{"formula": "KAu(SO4)2", "sg": "C2/c", "xc": "r2SCAN", "cell volume V [Å³]": 674.9, "number of atoms in the cell": 48}
{"formula": "trigonal V3ZrS8", "sg": "P-3m1", "xc": "LDA", "cell volume V [Å³]": 198.2, "number of formula units Z": 1, "volume per atom [Å³]": 16.52}
{"formula": "hexagonal GaScO3", "sg": "P63/mmc", "xc": "r2SCAN", "cell volume V [Å³]": 109.9, "number of atoms in the cell": 10, "volume per atom [Å³]": 10.99}
{"formula": "orthorhombic germanium selenide", "xc": "LDA", "cell volume V (8 atoms) [Å³]": 169.9}
{"formula": "tetragonal ZnNiLa2B", "sg": "P4/mmm", "xc": "HSE06", "cell volume V (Z = 1) [Å³]": 112.6, "volume per atom [Å³]": 22.52}
{"formula": "MgPd5Al2", "sg": "Fmmm", "xc": "SG4", "cell volume V (32 atoms) [Å³]": 463.9}
{"formula": "tetragonal CaTe2", "sg": "I4/mcm", "xc": "PET-OMAD-S (machine-learned potential)", "cell volume V (12 atoms) [Å³]": 357.7, "volume per atom [Å³]": 29.81}
{"formula": "rhombohedral PbGeTe2", "sg": "R3m", "xc": "MACE-MPA-0 (machine-learned potential)", "cell volume V (hexagonal axes, 12 atoms) [Å³]": 374.5}
{"formula": "Sr2SnTiO6", "sg": "P4/mmm", "xc": "rigid-ion Morse (force field)", "cell volume V (Z = 1) [Å³]": 127.5, "volume per atom [Å³]": 12.75}
{"formula": "monoclinic trititanium pentoxide (Ti3O5)", "sg": "C2/m", "xc": "r2SCAN", "cell volume V (32 atoms) [Å³]": 346.2}
{"formula": "monoclinic PSe", "sg": "P21/c", "xc": "r2SCAN+rVV10", "cell volume V [Å³]": 843.5, "number of atoms in the cell": 32}
{"formula": "cubic palladium ditelluride (PdTe2)", "sg": "Pa-3", "xc": "PBE", "cell volume V (Z = 4) [Å³]": 299.4, "volume per atom [Å³]": 24.95}
{"formula": "triclinic C14H18CuMo4N10O13", "sg": "P-1", "xc": "r2SCAN+rVV10", "cell volume V (60 atoms) [Å³]": 603.6}
{"formula": "SiP", "sg": "R-3m", "xc": "rev-vdW-DF2", "cell volume V (hexagonal axes) [Å³]": 244.6, "number of atoms in the cell": 12}
{"formula": "HfAuIn", "sg": "F-43m", "xc": "LDA", "cell volume V (12 atoms) [Å³]": 254.0}
{"formula": "trigonal MnTiHfCa3O9", "sg": "P3m1", "xc": "r2SCAN", "cell volume V (Z = 1) [Å³]": 176.0, "volume per atom [Å³]": 11.73}
{"formula": "NaScCrO4", "sg": "P21", "xc": "PBE+U", "cell volume V [Å³]": 309.7, "number of formula units Z": 4}
{"formula": "orthorhombic SnCoY", "sg": "Pnma", "xc": "r2SCAN", "cell volume V [Å³]": 252.8, "number of formula units Z": 4}
{"formula": "trigonal MoNbCo2S6", "sg": "P3m1", "xc": "r2SCAN+rVV10", "cell volume V [Å³]": 1310, "number of formula units Z": 8}
{"formula": "hexagonal Al3Ta2Sc2", "sg": "P6/mmm", "xc": "PET-OMat-S (machine-learned potential)", "cell volume V (7 atoms) [Å³]": 128.5}
{"formula": "monoclinic Zn6Pd2Pt", "sg": "C2/m", "xc": "MACE-MPA-0 (machine-learned potential)", "cell volume V [Å³]": 261.2, "number of atoms in the cell": 18, "volume per atom [Å³]": 14.51}
{"formula": "tetragonal GaAuK2I6", "sg": "P4/mmm", "xc": "PBE", "cell volume V [Å³]": 393.7, "number of atoms in the cell": 10}
{"formula": "trigonal PbSi2", "sg": "P3m1", "xc": "PET-OMat-S (machine-learned potential)", "cell volume V (12 atoms) [Å³]": 316.0}
{"formula": "RhPd3Si2", "sg": "Pmc21", "xc": "r2SCAN", "cell volume V (Z = 2) [Å³]": 167.6}
{"formula": "trigonal SnGaO3", "sg": "P-31m", "xc": "r2SCAN", "cell volume V [Å³]": 146.9, "number of atoms in the cell": 10, "volume per atom [Å³]": 14.69}
{"formula": "Pb5SSe3Te", "sg": "I4mm", "xc": "LDA", "cell volume V [Å³]": 565.2, "number of formula units Z": 2, "volume per atom [Å³]": 28.26}
{"formula": "tetragonal AuV8", "sg": "I4/mmm", "xc": "PET-MAD-S 1.6 (machine-learned potential)", "cell volume V (Z = 2) [Å³]": 247.4, "volume per atom [Å³]": 13.74}
{"formula": "orthorhombic Hf7SiC2N2", "sg": "Pmm2", "xc": "BEEF-vdW", "cell volume V (12 atoms) [Å³]": 188.6}
{"formula": "hexagonal titanium nitride (TiN)", "sg": "P-6m2", "xc": "SCAN+rVV10", "cell volume V [Å³]": 19.51, "number of formula units Z": 1, "volume per atom [Å³]": 9.757}
{"formula": "RuPt7", "sg": "Fm-3m", "xc": "HSE06", "cell volume V [Å³]": 476.8, "number of atoms in the cell": 32}
{"formula": "tetragonal PZO (PbZrO3)", "sg": "P4mm", "xc": "r2SCAN", "cell volume V (Z = 1) [Å³]": 72.86, "volume per atom [Å³]": 14.57}
{"formula": "monoclinic Bi5SbTe9", "sg": "Cm", "xc": "rVV10", "cell volume V (Z = 2) [Å³]": 1075, "volume per atom [Å³]": 35.83}